DFT results

r²SCAN with spin–orbit coupling gives n-type carriers in Ba2Ag2HfSe5 (#12) (remark: The undoped crystal's own electrons and holes change the coefficient by 10 μV/K or more up to 10¹⁸ per cm³ at 600 K and up to 10¹⁹ at 900 K, and the second set's often at heavier doping and lower temperature too. Those values hang on the gap, and on giving electrons and holes the same relaxation time. r2SCAN usually makes a gap too narrow. HSE06 gives these bands a gap of 0.85 eV) a S at carrier concentration 1e+18 cm⁻³ and T = 900 K of -100 uV/K, a S at carrier concentration 1e+19 cm⁻³ and T = 900 K of -287 uV/K, a S at carrier concentration 1e+20 cm⁻³ and T = 900 K of -206 uV/K and a S at carrier concentration 1e+21 cm⁻³ and T = 900 K of -46 uV/K.

r²SCAN with spin–orbit coupling predicts that electrons in TiGeO4 (I-4m2) has a S at carrier concentration 1e+18 cm⁻³ and T = 900 K of -712 uV/K, a S at carrier concentration 1e+19 cm⁻³ and T = 900 K of -514 uV/K, a S at carrier concentration 1e+20 cm⁻³ and T = 900 K of -315 uV/K and a S at carrier concentration 1e+21 cm⁻³ and T = 900 K of -124 uV/K.

HSE06 with spin–orbit coupling predicts that holes in InGeSe3 (P-31m) has a S at carrier concentration 1e+18 cm⁻³ and T = 900 K of 717 uV/K, a S at carrier concentration 1e+19 cm⁻³ and T = 900 K of 520 uV/K, a S at carrier concentration 1e+20 cm⁻³ and T = 900 K of 322 uV/K and a S at carrier concentration 1e+21 cm⁻³ and T = 900 K of 136 uV/K.

HSE06 with spin–orbit coupling gives holes in Cd3BeS4 (I-42m) a S at carrier concentration 1e+18 cm⁻³ and T = 900 K of 758 uV/K, a S at carrier concentration 1e+19 cm⁻³ and T = 900 K of 560 uV/K, a S at carrier concentration 1e+20 cm⁻³ and T = 900 K of 364 uV/K and a S at carrier concentration 1e+21 cm⁻³ and T = 900 K of 183 uV/K.

r²SCAN with spin–orbit coupling gives holes in the valence band of Cu3Ta7O19 (#176) (remark: The undoped crystal's own electrons and holes change the coefficient by 10 μV/K or more up to 10¹⁸ per cm³ at 900 K, and the second set's often at heavier doping and lower temperature too. Those values hang on the gap, and on giving electrons and holes the same relaxation time. r2SCAN usually makes a gap too narrow. In the DFT code and without spin-orbit coupling, HSE06 gives these bands a gap of 2.45 eV) a S at carrier concentration 1e+18 cm⁻³ and T = 900 K of 645 uV/K, a S at carrier concentration 1e+19 cm⁻³ and T = 900 K of 602 uV/K, a S at carrier concentration 1e+20 cm⁻³ and T = 900 K of 405 uV/K and a S at carrier concentration 1e+21 cm⁻³ and T = 900 K of 206 uV/K.

r²SCAN with spin–orbit coupling predicts that holes in Pb2Ti3O8 (C2/m) has a S at carrier concentration 1e+18 cm⁻³ and T = 900 K of 612 uV/K, a S at carrier concentration 1e+19 cm⁻³ and T = 900 K of 415 uV/K, a S at carrier concentration 1e+20 cm⁻³ and T = 900 K of 224 uV/K and a S at carrier concentration 1e+21 cm⁻³ and T = 900 K of 80 uV/K.

r²SCAN with spin–orbit coupling predicts that n-type carriers in BaSiTe3 (#2) (remark: The undoped crystal's own electrons and holes change the coefficient by 10 μV/K or more up to 10¹⁸ per cm³ at 900 K, and the second set's often at heavier doping and lower temperature too. Those values hang on the gap, and on giving electrons and holes the same relaxation time. r2SCAN usually makes a gap too narrow. HSE06 gives these bands a gap of 1.43 eV) has a S at carrier concentration 1e+18 cm⁻³ and T = 900 K of -616 uV/K, a S at carrier concentration 1e+19 cm⁻³ and T = 900 K of -514 uV/K, a S at carrier concentration 1e+20 cm⁻³ and T = 900 K of -317 uV/K and a S at carrier concentration 1e+21 cm⁻³ and T = 900 K of -120 uV/K.

HSE06 with spin–orbit coupling gives n-type carriers in Y3TaO7 (#2) a S at carrier concentration 1e+18 cm⁻³ and T = 900 K of -742 uV/K, a S at carrier concentration 1e+19 cm⁻³ and T = 900 K of -544 uV/K, a S at carrier concentration 1e+20 cm⁻³ and T = 900 K of -346 uV/K and a S at carrier concentration 1e+21 cm⁻³ and T = 900 K of -153 uV/K.

r²SCAN with spin–orbit coupling gives holes in the valence band of Cs2TlBiF6 (#225) a S at carrier concentration 1e+18 cm⁻³ and T = 900 K of 521 uV/K, a S at carrier concentration 1e+19 cm⁻³ and T = 900 K of 325 uV/K and a S at carrier concentration 1e+20 cm⁻³ and T = 900 K of 149 uV/K.

r²SCAN with spin–orbit coupling predicts that holes in the valence band of PbFCl-type strontium chlorofluoride (remark: The holes are so heavy that they may hop rather than move in bands, which the calculation assumes) has a S at carrier concentration 1e+18 cm⁻³ and T = 900 K of 889 uV/K, a S at carrier concentration 1e+19 cm⁻³ and T = 900 K of 690 uV/K, a S at carrier concentration 1e+20 cm⁻³ and T = 900 K of 492 uV/K and a S at carrier concentration 1e+21 cm⁻³ and T = 900 K of 296 uV/K.

r²SCAN with spin–orbit coupling gives holes in the valence band of K2ZnSi2O6 (#20) (remark: The holes are so heavy that they may hop rather than move in bands, which the calculation assumes) a S at carrier concentration 1e+18 cm⁻³ and T = 900 K of 856 uV/K, a S at carrier concentration 1e+19 cm⁻³ and T = 900 K of 658 uV/K, a S at carrier concentration 1e+20 cm⁻³ and T = 900 K of 460 uV/K and a S at carrier concentration 1e+21 cm⁻³ and T = 900 K of 262 uV/K.

r²SCAN with spin–orbit coupling predicts that holes in the valence band of Ba4OBr6 (#186) (remark: The holes are so heavy that they may hop rather than move in bands, which the calculation assumes) has a S at carrier concentration 1e+18 cm⁻³ and T = 900 K of 809 uV/K, a S at carrier concentration 1e+19 cm⁻³ and T = 900 K of 610 uV/K, a S at carrier concentration 1e+20 cm⁻³ and T = 900 K of 412 uV/K and a S at carrier concentration 1e+21 cm⁻³ and T = 900 K of 210 uV/K.

r²SCAN with spin–orbit coupling predicts that holes in the valence band of In7AlP8 (#216) has a S at carrier concentration 1e+18 cm⁻³ and T = 900 K of 696 uV/K, a S at carrier concentration 1e+19 cm⁻³ and T = 900 K of 499 uV/K, a S at carrier concentration 1e+20 cm⁻³ and T = 900 K of 303 uV/K and a S at carrier concentration 1e+21 cm⁻³ and T = 900 K of 122 uV/K.

r²SCAN with spin–orbit coupling predicts that n-type carriers in BaPb (#63) (remark: The undoped crystal's own electrons and holes change the coefficient by 10 μV/K or more up to 10²¹ per cm³ at 300 K, up to 10²¹ at 600 K and up to 10²¹ at 900 K, and the second set's often at heavier doping and lower temperature too. Those values hang on the overlap, and on giving electrons and holes the same relaxation time. r2SCAN can close a real gap. HSE06 gives these bands no gap) has a S at carrier concentration 1e+18 cm⁻³ and T = 900 K of -23 uV/K, a S at carrier concentration 1e+19 cm⁻³ and T = 900 K of -23 uV/K, a S at carrier concentration 1e+20 cm⁻³ and T = 900 K of -24 uV/K and a S at carrier concentration 1e+21 cm⁻³ and T = 900 K of -35 uV/K.

HSE06 with spin–orbit coupling gives n-type carriers in BaSeF6 (#166) a S at carrier concentration 1e+18 cm⁻³ and T = 900 K of -817 uV/K, a S at carrier concentration 1e+19 cm⁻³ and T = 900 K of -619 uV/K, a S at carrier concentration 1e+20 cm⁻³ and T = 900 K of -421 uV/K and a S at carrier concentration 1e+21 cm⁻³ and T = 900 K of -224 uV/K.

HSE06 with spin–orbit coupling gives n-type carriers in zinc tin arsenide (#160) a S at carrier concentration 1e+18 cm⁻³ and T = 900 K of -78 uV/K, a S at carrier concentration 1e+19 cm⁻³ and T = 900 K of -129 uV/K and a S at carrier concentration 1e+20 cm⁻³ and T = 900 K of -160 uV/K.

HSE06 with spin–orbit coupling predicts that n-type carriers in SrAs2O6 (#193) has a S at carrier concentration 1e+18 cm⁻³ and T = 900 K of -542 uV/K, a S at carrier concentration 1e+19 cm⁻³ and T = 900 K of -346 uV/K and a S at carrier concentration 1e+20 cm⁻³ and T = 900 K of -164 uV/K.

HSE06 with spin–orbit coupling predicts that holes in the valence band of YScN2 (#166) has a S at carrier concentration 1e+18 cm⁻³ and T = 900 K of 536 uV/K, a S at carrier concentration 1e+19 cm⁻³ and T = 900 K of 455 uV/K, a S at carrier concentration 1e+20 cm⁻³ and T = 900 K of 265 uV/K and a S at carrier concentration 1e+21 cm⁻³ and T = 900 K of 107 uV/K.

r²SCAN with spin–orbit coupling gives n-type carriers in CaSn2S3 (#139) (remark: The undoped crystal's own electrons and holes change the coefficient by 10 μV/K or more up to 10¹⁹ per cm³ at 600 K and up to 10¹⁹ at 900 K, and the second set's often at heavier doping and lower temperature too. Those values, of which some even have their sign reversed, hang on the gap, and on giving electrons and holes the same relaxation time. r2SCAN usually makes a gap too narrow. HSE06 gives these bands a gap of 0.47 eV) a S at carrier concentration 1e+18 cm⁻³ and T = 900 K of 52 uV/K, a S at carrier concentration 1e+19 cm⁻³ and T = 900 K of -85 uV/K, a S at carrier concentration 1e+20 cm⁻³ and T = 900 K of -190 uV/K and a S at carrier concentration 1e+21 cm⁻³ and T = 900 K of -82 uV/K.

HSE06 with spin–orbit coupling predicts that holes in the valence band of BaSrAg2P2 (#164) has a S at carrier concentration 1e+18 cm⁻³ and T = 900 K of 321 uV/K, a S at carrier concentration 1e+19 cm⁻³ and T = 900 K of 328 uV/K and a S at carrier concentration 1e+20 cm⁻³ and T = 900 K of 155 uV/K.

r²SCAN with spin–orbit coupling predicts that holes in the valence band of double perovskite lanthanum zinc titanate has a S at carrier concentration 1e+18 cm⁻³ and T = 900 K of 819 uV/K, a S at carrier concentration 1e+19 cm⁻³ and T = 900 K of 620 uV/K, a S at carrier concentration 1e+20 cm⁻³ and T = 900 K of 423 uV/K and a S at carrier concentration 1e+21 cm⁻³ and T = 900 K of 233 uV/K.

HSE06 with spin–orbit coupling predicts that electrons in Sc3VO7 (C2221) has a S at carrier concentration 1e+18 cm⁻³ and T = 900 K of -775 uV/K, a S at carrier concentration 1e+19 cm⁻³ and T = 900 K of -577 uV/K, a S at carrier concentration 1e+20 cm⁻³ and T = 900 K of -380 uV/K and a S at carrier concentration 1e+21 cm⁻³ and T = 900 K of -191 uV/K.

r²SCAN with spin–orbit coupling gives n-type carriers in Be2Sn2AsP3 (#5) (remark: The undoped crystal's own electrons and holes change the coefficient by 10 μV/K or more up to 10¹⁸ per cm³ at 900 K, and the second set's often at heavier doping and lower temperature too. Those values hang on the gap, and on giving electrons and holes the same relaxation time. r2SCAN usually makes a gap too narrow. HSE06 gives these bands a gap of 1.44 eV) a S at carrier concentration 1e+18 cm⁻³ and T = 900 K of -606 uV/K, a S at carrier concentration 1e+19 cm⁻³ and T = 900 K of -426 uV/K, a S at carrier concentration 1e+20 cm⁻³ and T = 900 K of -240 uV/K and a S at carrier concentration 1e+21 cm⁻³ and T = 900 K of -116 uV/K.

HSE06 with spin–orbit coupling gives holes in the valence band of silver thioarsenate (#218) a S at carrier concentration 1e+18 cm⁻³ and T = 900 K of 764 uV/K, a S at carrier concentration 1e+19 cm⁻³ and T = 900 K of 567 uV/K, a S at carrier concentration 1e+20 cm⁻³ and T = 900 K of 369 uV/K and a S at carrier concentration 1e+21 cm⁻³ and T = 900 K of 173 uV/K.

HSE06 with spin–orbit coupling predicts that n-type carriers in Al(OH)2Br·2H2O (#15) has a S at carrier concentration 1e+18 cm⁻³ and T = 900 K of -531 uV/K, a S at carrier concentration 1e+19 cm⁻³ and T = 900 K of -335 uV/K and a S at carrier concentration 1e+20 cm⁻³ and T = 900 K of -154 uV/K.

HSE06 with spin–orbit coupling predicts that n-type carriers in BiSb3S6 (#11) has a S at carrier concentration 1e+18 cm⁻³ and T = 900 K of -569 uV/K, a S at carrier concentration 1e+19 cm⁻³ and T = 900 K of -374 uV/K, a S at carrier concentration 1e+20 cm⁻³ and T = 900 K of -188 uV/K and a S at carrier concentration 1e+21 cm⁻³ and T = 900 K of -55 uV/K.

r²SCAN with spin–orbit coupling gives n-type carriers in Ba3SrTi4O12 (#107) a S at carrier concentration 1e+18 cm⁻³ and T = 900 K of -676 uV/K, a S at carrier concentration 1e+19 cm⁻³ and T = 900 K of -478 uV/K, a S at carrier concentration 1e+20 cm⁻³ and T = 900 K of -282 uV/K and a S at carrier concentration 1e+21 cm⁻³ and T = 900 K of -111 uV/K.

HSE06 gives electrons in PrBi2O4Cl (P4/mmm) a S at carrier concentration 1e+18 cm⁻³ and T = 900 K of -492 uV/K, a S at carrier concentration 1e+19 cm⁻³ and T = 900 K of -296 uV/K and a S at carrier concentration 1e+20 cm⁻³ and T = 900 K of -125 uV/K.

r²SCAN with spin–orbit coupling gives holes in In2AsP (I-42d) (remark: The undoped crystal's own electrons and holes change the coefficient by 10 μV/K or more up to 10¹⁸ per cm³ at 600 K and up to 10¹⁹ at 900 K, and the second set's often at heavier doping and lower temperature too. Those values hang on the gap, and on giving electrons and holes the same relaxation time. r2SCAN usually makes a gap too narrow. HSE06 gives these bands a gap of 0.88 eV) a S at carrier concentration 1e+18 cm⁻³ and T = 900 K of 106 uV/K, a S at carrier concentration 1e+19 cm⁻³ and T = 900 K of 448 uV/K, a S at carrier concentration 1e+20 cm⁻³ and T = 900 K of 273 uV/K and a S at carrier concentration 1e+21 cm⁻³ and T = 900 K of 118 uV/K.

HSE06 with spin–orbit coupling gives electrons in Sr7CaPd2O12 (R32) a S at carrier concentration 1e+18 cm⁻³ and T = 900 K of -839 uV/K, a S at carrier concentration 1e+19 cm⁻³ and T = 900 K of -641 uV/K, a S at carrier concentration 1e+20 cm⁻³ and T = 900 K of -442 uV/K and a S at carrier concentration 1e+21 cm⁻³ and T = 900 K of -243 uV/K.

r²SCAN with spin–orbit coupling predicts that n-type carriers in cesium silver bismuth chloride double perovskite has a S at carrier concentration 1e+18 cm⁻³ and T = 900 K of -691 uV/K, a S at carrier concentration 1e+19 cm⁻³ and T = 900 K of -493 uV/K, a S at carrier concentration 1e+20 cm⁻³ and T = 900 K of -296 uV/K and a S at carrier concentration 1e+21 cm⁻³ and T = 900 K of -100 uV/K.

HSE06 with spin–orbit coupling gives n-type carriers in epsilon-cobalt monosilicide a S at carrier concentration 1e+18 cm⁻³ and T = 900 K of -32 uV/K, a S at carrier concentration 1e+19 cm⁻³ and T = 900 K of -33 uV/K, a S at carrier concentration 1e+20 cm⁻³ and T = 900 K of -44 uV/K and a S at carrier concentration 1e+21 cm⁻³ and T = 900 K of -88 uV/K.